Compound & Symmetry & Case & Functional & Remark & Result & measured \\
\hline
BeCdSe$_2$ & #122 & at 600 kelvin & r2SCAN meta-GGA & - & 50% quantile of the κ$_L$-weighted phonon frequency distribution for a 100 nm grain size 44 cm^-1; 90% quantile of the κ$_L$-weighted phonon frequency distribution for a 100 nm grain size 156 cm^-1 & - \\
orthorhombic Zn$_2$PN$_3$ (100)/rhombohedral chromia (01$\bar{1}$2) interface & - & - & r2SCAN+rVV10 & - & ideal work of separation 2.75 J m-2; shortest interfacial contact distance 1.96 Å; interfacial dipole shift -0.596 eV & - \\
LaNiSn & #189 & 119Sn Mössbauer spectrum & r2SCAN meta-GGA & - & isomeric shift of Sn referred to CaSnO$_3$ or SnO$_2$ 1.82 mm/s; quadrupole splitting ΔE$_Q$ of Sn -0.75 mm/s; Sn-site V$_{zz}$ 9.03 ×10²¹ V/m²; electric field gradient asymmetry η at the tin nucleus 0.02 & - \\
Ru$_4$Ta$_3$Zn & #123 & - & r2SCAN meta-GGA & - & L* (CIELAB colour) 78; a* 1; b* (CIELAB color) -3; C* 3 & - \\
BaSrTi2O6 & I4mm & - & HSE06 hybrid DFT & - & total magnetic moment per atom 0.00 μB per atom & - \\
Br$_8$Hg$_2$K$_2$Ni & #12 & - & r2SCAN+rVV10 & - & E$_f$ -0.99 eV atom⁻¹ & - \\
N$_4$TaTi$_4$ & #87 & - & r2SCAN meta-GGA & - & E$_f$ -1.70 eV atom⁻¹ & - \\
HfO$_5$Sr$_3$(100) & #127 & - & r2SCAN+rVV10 & - & surface energy per unit area 1.01 J m-2 & - \\
Sc5In4Ge & P4/mmm & -3% biaxial strain in the (110) plane & PET-OMat-S (machine-learned potential) & - & volume 21.2 A^3/atom & - \\
CuIrNi$_4$TaTe$_2$ & #12 & - & r2SCAN meta-GGA & - & volume 15.7 A^3/atom & - \\
Cu$_2$MgS$_4$Si & #121 & - & r2SCAN meta-GGA & - & electron Fröhlich coupling constant 0.400; stabilisation energy of the electron polaron 19 meV; polaron effective mass m*$_p$ (electron) 0.30 m_0; hole Fröhlich parameter α$_h$ 0.781; polaron binding energy E$_p$ (holes) 37 meV; polaron mass for holes 1.3 m_0 & - \\
CuHf$_4$Si$_3$ & #25 & - & r2SCAN meta-GGA & - & unscreened plasma energy of the conduction electrons 3.69 eV; smallest eigenvalue of the unscreened plasma frequency tensor 2.60 eV; lowest plasmon energy ħω_pl 18.12 eV; solar absorptance of an opaque sample 48 %; VLT (10 nm film) 26 %; spectral extent of optical hyperbolicity 0.00 eV & - \\
C$_4$H$_{10}$BN$_3$ & #14 & - & HSE06 hybrid DFT & - & computed bandgap energy 6.12 eV & - \\
CrMoNa$_2$O$_4$ & #10 & - & r2SCAN+U shifted to the HSE06 gap & - & n(589 nm, E ⊥ ab) 1.99; refractive index n$_a$ at 589 nm 2.22; refractive index for 589 nm light polarised parallel to the b-axis 2.24 & - \\
Sc2MgRh5B2 & P4/mbm & - & r2SCAN meta-GGA & - & distance between the nearest rhodium and boron atoms 2.16 Å; distance between the nearest scandium and boron atoms 2.64 Å; distance between the nearest magnesium and rhodium atoms 2.66 Å & - \\
ordered Ba$_{0.5}$Sr$_{0.5}$CuSb & #164 & - & r2SCAN+rVV10 & - & number of 5p electrons per barium atom in filled states 6.0; band center ε_5p − E$_F$ of occupied Ba states -14.16 eV; number of 3d electrons per copper atom in filled states 9.8; band center ε_3d − E$_F$ of occupied Cu states -3.21 eV; number of 5s electrons per antimony atom in filled states 1.7; band center ε_5s − E$_F$ of occupied Sb states -9.76 eV & - \\
Au$_4$La$_3$Si$_4$ & #71 & - & r2SCAN meta-GGA & metallic, and in good metals electrons carry most of the heat & electronic contribution to the thermal conductivity at room temperature (Wiedemann–Franz law) 14 W m-1 K-1; Pugh ratio (K/G) 1.88; longitudinal sound velocity 4.41 km/s; v$_t$ 2.46 km/s; average sound speed v$_{avg}$ 2.74 km/s; Debye temperature (Θ$_D$) 293 K; κ$_{ph}$,min 0.67 W m-1 K-1 & - \\
Fe$_8$GeNi$_2$ & #12 & - & r2SCAN + SOC & - & spin part of the magnetisation 2.08 T & - \\
amorphous zirconium aluminum oxide (Zr$_{0.53}$Al$_{0.47}$O$_{1.765}$) & - & - & r2SCAN+rVV10 & a learned potential made the glass & harmonic specific heat at 100 K 0.185 J/g·K; harmonic specific heat at 150 K 0.307 J/g·K; harmonic specific heat at 200 K 0.409 J/g·K; harmonic specific heat at 250 K 0.488 J/g·K; harmonic specific heat at room temperature 0.548 J/g·K; harmonic specific heat at 400 K 0.626 J/g·K & - \\
Fe$_4$SiTa$_2$Zn & #123 & - & r2SCAN+rVV10 & - & bulk modulus B$_0$ 260 GPa & - \\
hexagonal F$_6$K$_2$Si & - & - & r2SCAN meta-GGA & - & elastic stiffness C11 54.8 GPa; elastic stiffness C12 21.3 GPa; elastic stiffness C13 18.3 GPa; elastic stiffness C33 48.5 GPa; elastic stiffness C44 14.7 GPa & - \\
InAl2Ga2Sb5 & P1 & - & r2SCAN meta-GGA & - & electron effective mass m* 0.06 m_0 & - \\
NiAs-type SeTi & #194 & Pt substituting for Ti, 1 in every 18 substituted & r2SCAN-L & - & electronic DOS in a window of about ±0.4 eV centered on the Fermi energy 0.780 states/eV per atom & - \\
Hf2GaAl3 & R-3m & - & PET-OMAD-S (machine-learned potential) & - & second-order elastic constant C$_{44}$ 84.81 GPa; Voigt-Reuss-Hill Poisson ratio ν$_{VRH}$ 0.206; longitudinal wave speed c$_L$ in a polycrystal 5.199 km/s; transverse wave speed c$_T$ in a polycrystalline solid 3.164 km/s; Debye temperature Θ$_D$ from the average sound velocity 407.0 K & - \\
hexagonal GeSb4Te7 & P-3m1 & -0.75% uniaxial strain along [11-20] & HSE06 hybrid DFT & - & computed bandgap energy 0.54 eV & GeSb4Te7 (amorphous): optical gap = 0.5 eV (film, optical transmission) \\
Ba2YAsO6 & Fm-3m & - & PET-OMat-S (machine-learned potential) & - & lowest optical-branch frequency at the BZ center (negative for an imaginary mode) 114.4 cm^-1; orientation-averaged phonon thermal conductivity at room temperature 6.423 W m-1 K-1; average κ$_L$ at room temperature (isotopically pure) 6.442 W m-1 K-1 & - \\
Ba3SrSn2 & Ibam & holes & r2SCAN + SOC & The undoped crystal's own electrons and holes change the coefficient by 10 μV/K or more up to 10¹⁸ per cm³ at 300 K, up to 10¹⁹ at 600 K and up to 10²⁰ at 900 K, and the second set's often at heavier doping and lower temperature too. Those values hang on the gap, and on giving electrons and holes the same relaxation time. r2SCAN usually makes a gap too narrow & Seebeck coefficient (1e+20 cm⁻³ doping, 900 K) 174 uV/K; Seebeck coefficient (1e+21 cm⁻³ doping, 900 K) 67 uV/K & - \\
HfNbC2 & P4/mmm & face: (0 0 1) & r2SCAN meta-GGA & - & E$_{surf}$ of the energetically most favourable (001) termination 1.73 J m-2; electron work function ϕ of the (001) facet in its energetically favoured termination 3.56 eV & - \\
Tl3Y2BiS6 & C2/m & - & r2SCAN+rVV10 & - & distance between the nearest yttrium and sulfur atoms 2.75 Å; distance between the nearest bismuth and sulfur atoms 2.82 Å; distance between the nearest thallium and sulfur atoms 3.16 Å & - \\
TmFeO3 & Pnma & - & r2SCAN+U and HSE06 & - & vibrational frequency with the highest IR intensity 326 cm^-1; infrared intensity I$_{IR}$ of the strongest IR-active phonon 905 km/mol; summed IR intensity ΣI_IR 4837 km/mol; maximum polar LO phonon wavenumber 680 cm^-1 & - \\
O$_3$PuRb$_2$ & #12 & - & HSE06 hybrid DFT & - & computed minimum direct energy gap 2.82 eV & - \\
blue gold (AuIn$_2$) & - & Sb substituting for In, 1 in every 16 substituted & HISS & - & electronic DOS in a window of about ±0.4 eV centered on the Fermi energy 0.279 states/eV per atom & - \\